DFT results

## Ag₂(NO₃)Br in Pnma, No. 62
DFT-r2SCAN results
density: 5.34 g/cm³
energy above competing phases: 0 meV/atom
cohesive energy: 3.24 eV/atom
lab value: density 5.2 g/cm³ (single crystal)

## Na2MnF6 in P-31m, spins alternating (10-10) planes
G0W0+BSE results
binding energy of the lowest direct exciton: 5.226 eV
energy of the lowest bright exciton: 5.191 eV

## Ba2HfVS6 in Fm-3m
DFT-r2SCAN results
states at Fermi level with spin-orbit coupling: 0.58 per eV per atom

## KAl₂TaO₆ in R3̄, No. 148
DFT (LDA) results
remark: doubtful: it includes the strain energy of another functional's geometry
formation energy: -2.95 eV per atom

## AuCu₅ in P6̄2m, No. 189
MS0 results
remark: doubtful: it includes the strain energy of another functional's geometry
formation energy: -0.02 eV per atom

## BaW₆Te₆ in P6̄, No. 174
r2SCAN+rVV10 results
volume: 27.5 Å³ per atom

## Zn₂VN₃ in Cmc2₁, No. 36, native vanadium interstitial, host decomposition products as atomic reservoirs
r2SCAN with HSE06 band edges results
remark: further charges may be stable
formation energy with Fermi level in mid gap: 2.53 eV

## IBr₃ in P1̄, No. 2
rev-vdW-DF2 results
formation energy: -0.40 eV per atom

## Be₂SnGeP₄ in P4̄m2, No. 115, temperature: 300
Boltzmann equation in PET-MAD, on a structure that the potential relaxed and DFT didn't results
mean lattice thermal conductivity at 300 K by the Boltzmann equation in a learned potential: 44.96 W/(m K)
lattice thermal conductivity in its best direction at 300 K by the Boltzmann equation in a learned potential: 54.50 W/(m K)
lattice thermal conductivity in its worst direction at 300 K by the Boltzmann equation in a learned potential: 25.88 W/(m K)
ratio of the best direction's lattice thermal conductivity to the worst's at 300 K by the Boltzmann equation in a learned potential: 2.11
mean lattice thermal conductivity with one isotope of each element at 300 K by the Boltzmann equation in a learned potential: 54.19 W/(m K)
mean width of the phonons, as a share of their frequency, at 300 K by the Boltzmann equation in a learned potential: 0.33 %

## Li3Sc2NpSe6 in C2/m
DFT-r2SCAN results
hole mass (along b): 2.1 m_e
hole mass (at 9° from the normal to the bc plane): 3.3 m_e
hole mass (at 9° from c): 8.7 m_e

## Zr₅Ge₃ in P6₃/mcm, No. 193, (0001)-plane biaxial strain: +1%
DFT-PBEsol results
density of states within about 0.4 eV of the Fermi level: 0.534 states/eV per atom
energy relative to the unstrained cell: 3.745 meV/atom
mean in-plane stress, positive in tension: 3.213 GPa

## Y₆C₂S in C2/m, No. 12
DFT-r2SCAN results
states at the Fermi level per eV per atom of its element (Y 4d): 0.72
states at the Fermi level per eV per atom of its element (C 2p): 0.070
states at the Fermi level per eV per atom of its element (S 3p): 0.034

## SrGeV2O8 in C2/m, (100) surface, 8.4 Å film
DFT-r2SCAN results
surface electron affinity: 5.48 eV

## MoMnRh6 in P4/mmm
DFT-r2SCAN results
remark: metallic, and in good metals electrons carry most of the heat
bulk over shear modulus: 1.70
longitudinal sound speed: 6.30 km/s
transverse sound speed: 3.62 km/s
mean sound speed: 4.02 km/s
Debye temperature: 497 K
minimum lattice thermal conductivity: 1.3 W/(m K)

## Sc₃MgN in Pm3̄m, No. 221
DFT-r2SCAN results
rms displacement along one axis at 0 K (Sc): 0.046 Å
rms displacement along one axis at 0 K (Mg): 0.055 Å
rms displacement along one axis at 0 K (N): 0.057 Å

## TiMn₂ in P6₃/mmc, No. 194
DFT-r2SCAN results
magnetic moment: 0.00 μB per atom

## Y₂TaS₅ in P1̄, No. 2
r2SCAN+rVV10 results
formation energy: -1.92 eV per atom

## Rb₂CaZn₂Se₄ in C2/m, No. 12
DFT (LDA) results
formation energy: -1.21 eV per atom

## ScCoSi in P-62m, (11-21) surface
RPBE results
adsorption energy of N by RPBE: -1.19 eV

## Ca2Mg2Pd15 in R-3m
DFT-r2SCAN results
interband ε2 (0.5 eV): 94
interband ε2 (0.75 eV): 59
interband ε2 (1 eV): 40
interband ε2 (1.25 eV): 28
interband ε2 (1.5 eV): 22
interband ε2 (2 eV): 16

## MgSb₂O₆ in P4₂/mnm, No. 136
DFT-r2SCAN results
field gradient Vzz (Mg): 0.66 ×10²¹ V/m²
field gradient's asymmetry (Mg): 0.02
quadrupole coupling size (Mg): 3.19 MHz
highest NQR line (Mg): 0.958 MHz
field gradient Vzz (Sb): -4.38 ×10²¹ V/m²
field gradient's asymmetry (Sb): 0.19

## Zr₂Pd₅Pt₅ in C2/m, No. 12
DFT-r2SCAN results
permittivity at 633 nm (ε1): 1.8
permittivity at 633 nm (ε2): 28

## BaWTeO5F2 in P21/c
DFT-r2SCAN results
rms displacement at 298 K (F, a): 0.136 Å
rms displacement at 298 K (F, b): 0.131 Å
rms displacement at 298 K (F, c): 0.136 Å

## Y₂PtZn₁₆ in R3m, No. 160
r2SCAN+rVV10 results
formation energy: -0.35 eV per atom

## RbKF₂ in R3̄m, No. 166
DFT-PBEsol results
lowest optical phonon at the zone centre (negative if imaginary): 88.84 cm⁻¹
mean electronic relative permittivity: 2.091
long-wavelength refractive index (mean over directions): 1.446
birefringence (extraordinary less ordinary index): -0.002

## Mn₂SiF₈ in C2/m, No. 12
r2SCAN+U results
magnetic moment: 0.00 μB per atom

## Cs₃Mn₃V₄O₁₆ in P1̄, No. 2
r2SCAN+DMFT at 600 K results
magnetic ions' share of the states at the poorer edge of the gap by DMFT, taken as 0 if there is no gap or a wide band sets it: 18 %

## MnRuRhGe in F-43m, -1% biaxial strain in the (001) plane
DFT-PBEsol results
orbital moment of the most magnetic element: 0.032 μB
energy relative to the unstrained cell: 2.542 meV/atom
mean in-plane stress, positive in tension: -3.012 GPa

## Rb₂ZrBr₆ in Fm3̄m, No. 225
DFT-r2SCAN results
volume: 34.7 Å³ per atom

## LaPdAgGe₂ in I4̄m2, No. 119
DFT-r2SCAN results
field gradient Vzz (La): 2.03 ×10²¹ V/m²
field gradient's asymmetry (La): 0.00
quadrupole coupling size (La): 10.1 MHz
highest NQR line (La): 2.17 MHz
field gradient Vzz (Ge): 5.50 ×10²¹ V/m²
field gradient's asymmetry (Ge): 0.10

## Ni3Rh3Pt in R-3
DFT-r2SCAN results
magnetic moment: 0.75 μB per atom

## Fm-3m NiSi2(111) on Fd-3m Si(111)
r2SCAN+rVV10 results
shortest distance across: 2.34 Å